DFT results

ZnNiCoF6 in P-31c, 300 K by r²SCAN+U => median mean free path of heat-carrying phonons 25 nm, v_median of heat-carrying phonons 2.9 km/s, median heat-carrier lifetime 8.0 ps
Ba2MnTe3 in Pnma, 300 K by r²SCAN+rVV10 => median mean free path of heat-carrying phonons 20 nm, v_median of heat-carrying phonons 1.5 km/s, median heat-carrier lifetime 14 ps
GaAlF6 in R-3, 300 K by r²SCAN => median mean free path of heat-carrying phonons 24 nm, v_median of heat-carrying phonons 3.4 km/s, median heat-carrier lifetime 6.3 ps
Ca2ZnP2 in Cmc21, 300 K by r²SCAN => median mean free path of heat-carrying phonons 32 nm, v_median of heat-carrying phonons 3.1 km/s, median heat-carrier lifetime 8.2 ps
LaPO4 in Cmcm, 600 K by r²SCAN => median mean free path of heat-carrying phonons 12 nm, v_median of heat-carrying phonons 3.2 km/s, median heat-carrier lifetime 3.2 ps
MnZrTe3 in P21/m, 300 K by r²SCAN+rVV10 => median mean free path of heat-carrying phonons 22 nm, v_median of heat-carrying phonons 1.9 km/s, median heat-carrier lifetime 10 ps
defect chalcopyrite CdAl2Te4 in I-4, at 600 K by r²SCAN+rVV10 => median mean free path of heat-carrying phonons 38 nm, v_median of heat-carrying phonons 1.7 km/s, median heat-carrier lifetime 19 ps
SrCaGe in Pnma, 300 K by r²SCAN => median mean free path of heat-carrying phonons 18 nm, v_median of heat-carrying phonons 2.1 km/s, median heat-carrier lifetime 7.7 ps